MgMnO3 (Pm-3m) / DFT-PBEsol / unit-cell volume 49.34 Å³ / number of atoms in the cell 5
Hf1 La2 Te5 (C2/m, no. 12) / r2SCAN+rVV10 / unit-cell volume (16 atoms) 507.7 Å³
Ag2 Ga3 Y2 (C2/m, no. 12) / r2SCAN+D3(BJ)-ATM+SOC / unit-cell volume (14 atoms) 277.9 Å³ / volume per atom 19.85 Å³
In4 N1 P3 (P-43m, no. 215) / MACE-MPA-0 (machine-learned potential) / unit-cell volume (Z = 1) 187.4 Å³
Bi2 I1 S4 Sc1 (P4/mmm, no. 123) / DFT (r2SCAN) / unit-cell volume 268.6 Å³ / number of atoms in the cell 8
S1 Se1 Te1 Zn3 (P3m1, no. 156) / Stillinger-Weber (force field) / unit-cell volume (6 atoms) 143.4 Å³
Ag1 Bi2 F1 O3 (P21/m, no. 11) / r2SCAN+D4 / unit-cell volume 226.5 Å³ / number of atoms in the cell 14 / volume per atom 16.18 Å³
Mn1 Pd8 (I4/mmm, no. 139) / DFT-PBEsol / unit-cell volume (18 atoms) 259.9 Å³
As1 Co1 Ga1 (R-3m, no. 166) / DFT-PBEsol / unit-cell volume (hexagonal axes) 263.7 Å³ / number of formula units Z 6
Ca1 Hf1 N2 O8 (P-3, no. 147) / MACE-MPA-0 (machine-learned potential) / unit-cell volume 136.1 Å³ / number of atoms in the cell 12 / volume per atom 11.34 Å³
Ag1 Ba6 I3 Se2 (C2/m, no. 12) / r2SCAN+rVV10 / unit-cell volume 967.2 Å³ / number of formula units Z 2 / volume per atom 40.30 Å³
Ag4 K2 Se3 (C2/m, no. 12) / hybrid DFT (HSE06) / unit-cell volume 924.5 Å³ / number of formula units Z 4
Ta3 Ti1 (P4/mmm, no. 123) / vdW-DF3-opt1 / unit-cell volume (Z = 1) 69.34 Å³ / volume per atom 17.34 Å³
As3 Br1 Cl2 Zn6 (P31m, no. 157) / DFT-PBEsol / unit-cell volume 286.9 Å³ / number of atoms in the cell 12
Ag1 C2 K1 (P42/mmc, no. 131) / DFT (LDA) (remark: doubtful: it relaxed to a cell whose proportions differ from the given one's by over 8%) / unit-cell volume 178.4 Å³ / number of atoms in the cell 8
YMnF6 (Fm-3m) / DFT (LDA) / unit-cell volume (Z = 4) 524.4 Å³ / volume per atom 16.39 Å³